LiAcTl2 (Fm-3m, #225) | r2SCAN | volume of the conventional unit cell 470.6 Å³ | number of formula units Z 4 | volume per atom 29.41 Å³
CaBe2Ge2-type YIr2Si2 | r2SCAN | volume of the conventional unit cell 165.7 Å³ | number of atoms in the cell 10
InGaAl2Sb4 (I-4, #82) | HISS | volume of the conventional unit cell (16 atoms) 481.2 Å³
ordered Sc0.75Al0.25N (Pm-3m, #221) | MACE-MPA-0+D3(BJ) (machine-learned potential) | volume of the conventional unit cell (8 atoms) 84.91 Å³ | volume per atom 10.61 Å³
Ba2PO3N (Pnma, #62) | r2SCAN | volume of the conventional unit cell (Z = 4) 449.1 Å³
NaCa4Hg2TlC16 (P-3m1, #164) | r2SCAN+rVV10 | volume of the conventional unit cell 355.9 Å³ | number of formula units Z 1
Al4PAs2Sb (Pmm2) | PBEsol | volume of the conventional unit cell 189.6 Å³ | number of formula units Z 1
ordered Ga0.4In0.6N (R3m, #160) | MACE-MPA-0 (machine-learned potential) | volume of the conventional unit cell (hexagonal axes) 430.5 Å³ | number of atoms in the cell 30
zinc fluorozirconate (ZnZrF6) (Fm-3m, #225) | PBE+U | volume of the conventional unit cell (Z = 4) 533.1 Å³
Li4Cu2AgAl (R-3m, #166) | PET-OMat-S (machine-learned potential) | volume of the conventional unit cell (hexagonal axes) 336.9 Å³ | number of atoms in the cell 24
Cr5P4 (I4/m) | r2SCAN | volume of the conventional unit cell 262.1 Å³ | number of atoms in the cell 18 | volume per atom 14.56 Å³
ordered W0.5Mo0.5Al (P4mm, #99) | PET-OMAD-S (machine-learned potential) | volume of the conventional unit cell 60.33 Å³ | number of atoms in the cell 4 | volume per atom 15.08 Å³
magnesium orthogermanate (Mg2GeO4) (P-3m1, #164) | rigid-ion Morse (force field) | volume of the conventional unit cell (14 atoms) 159.6 Å³
Ba2BiH (I4/mmm) | r2SCAN+rVV10 | volume of the conventional unit cell 538.2 Å³ | number of formula units Z 4 | volume per atom 33.64 Å³
CrCo4Ni (P4/mmm, #123) | r2SCAN | volume of the conventional unit cell (Z = 1) 64.80 Å³
Sn2Bi2Te2S3 (Cm) | PBEsol | volume of the conventional unit cell (Z = 2) 530.8 Å³